DFT results

r²SCAN+rVV10 run on Cs₂GeO₂ in No. 2 finished: volume of the unit cell = 504.6 Å³, number of formula units Z = 4
HSE06+D3 run on C4H10 in P21/c (remark: doubtful: two programs disagree under rVV10) finished: unit-cell volume (28 atoms) = 215.7 Å³, volume per atom = 7.703 Å³
PET-OMAD-S (machine-learned potential) run on Mo₂WGeSi₅ in No. 8 finished: cell volume V = 244.0 Å³, number of atoms in the cell = 18
r²SCAN+rVV10 run on TaPt₂ in No. 63 finished: unit-cell volume = 191.4 Å³, number of formula units Z = 4
DFT-LDA run on AlIrZn₂ in No. 119 finished: unit cell volume (8 atoms) = 105.6 Å³
DFT (PBEsol) run on Ba₃Ga₃Si₂SbO₁₄ in No. 150 finished: volume of the conventional unit cell (Z = 1) = 322.6 Å³, volume per atom = 14.03 Å³
DFT (PBEsol) run on ordered Ba₀.₅Ca₀.₅F₂ in No. 166 finished: cell volume (hexagonal axes, 18 atoms) = 294.8 Å³, volume per atom = 16.38 Å³
HSE06 hybrid DFT run on Fe4PdNi5 in Pmmm (remark: doubtful: it relaxed to a cell whose proportions differ from the given one's by over 8%) finished: volume of the unit cell = 120.8 Å³, number of atoms in the cell = 10
MACE-MPA-0 (machine-learned potential) run on CrCo₇ in No. 187 finished: unit-cell volume = 86.62 Å³, number of atoms in the cell = 8
r²SCAN+rVV10 run on Rb₄KBr₅ in No. 71 finished: unit cell volume = 782.0 Å³, number of formula units Z = 2
r2SCAN meta-GGA run on SrCaAuAg in No. 38 finished: unit cell volume = 225.6 Å³, number of atoms in the cell = 8, volume per atom = 28.20 Å³
DFT (PBEsol) run on SnPb₃STe₂Se in No. 6 finished: cell volume = 240.6 Å³, number of formula units Z = 1
PET-MAD-S 1.6 (machine-learned potential) run on TiVCo₂Si₂ in No. 31 finished: cell volume V = 146.7 Å³, number of atoms in the cell = 12
MACE-MPA-0 (machine-learned potential) run on cubic CsHgCl₃ in No. 221 finished: cell volume V = 158.0 Å³, number of atoms in the cell = 5
r²SCAN+rVV10 run on Heusler ScNi₂Ga finished: cell volume V = 212.4 Å³, number of atoms in the cell = 16
r2SCAN meta-GGA run on SmNiGe in No. 62 finished: unit-cell volume (Z = 4) = 221.3 Å³
DFT (PBEsol) run on B₂AsP in No. 160 finished: cell volume V (hexagonal axes) = 302.2 Å³, number of atoms in the cell = 24, volume per atom = 12.59 Å³
r2SCAN meta-GGA run on LiZn₂GaSe₄ in No. 121 finished: conventional cell volume (Z = 2) = 366.6 Å³
DFT (PBEsol) run on CaCd₂Sb₂ in No. 164 finished: unit cell volume = 139.6 Å³, number of atoms in the cell = 5, volume per atom = 27.91 Å³
vdW-DF3-opt1 run on ordered Ba₀.₅Sr₀.₅Ge₂As₂ in No. 10 finished: unit cell volume (10 atoms) = 245.3 Å³, volume per atom = 24.53 Å³
PET-MAD-S 1.6 (machine-learned potential) run on MgY₂Sc in No. 123 finished: cell volume (Z = 1) = 114.5 Å³
r²SCAN+rVV10 run on Y₂SiCl₂ in No. 166 finished: unit cell volume (hexagonal axes, 15 atoms) = 392.1 Å³
r2SCAN meta-GGA run on ordered Ta₁.₅Nb₁.₅Co₂Cu in No. 139 finished: cell volume (24 atoms) = 340.2 Å³, volume per atom = 14.17 Å³
r2SCAN meta-GGA run on ScPt₉In₄ in No. 194 finished: unit cell volume (Z = 2) = 502.3 Å³